{"formula": "Al3BN2P2", "sg": "Cm", "xc": "HSE03", "calculated electronic band gap [eV]": 0.95}
{"formula": "barium strontium ruthenium oxide BaSrRu2O6", "sg": "Imm2", "case": "uniaxially strained by +1.5% along [001], zero transverse strain", "xc": "DFT-r2SCAN", "calculated electronic band gap [eV]": 0.00}
{"formula": "Sc2SnGeO5", "sg": "P3m1", "xc": "DFT-HSE06", "calculated electronic band gap [eV]": 0.47}
{"formula": "cesium silver manganese chloride Cs2Ag2MnCl6", "sg": "C2/m", "xc": "DFT-HSE06", "calculated electronic band gap [eV]": 3.56}
{"formula": "GeK4SiZn2", "sg": "Amm2", "xc": "DFT-HSE06", "calculated electronic band gap [eV]": 0.74}
{"formula": "sodium silver copper fluoride NaAgCuF6", "sg": "P4_2nm", "xc": "r²SCAN+U", "calculated electronic band gap [eV]": 0.38}
{"formula": "Nb2CuAl5 intermetallic", "sg": "P4/mmm", "xc": "DFT-r2SCAN", "calculated electronic band gap [eV]": 0.00}
{"formula": "potassium palladium selenide K2PdSe10", "sg": "Pbam", "xc": "B3LYP", "remark": "it relaxed far from the starting structure", "calculated electronic band gap [eV]": 2.41}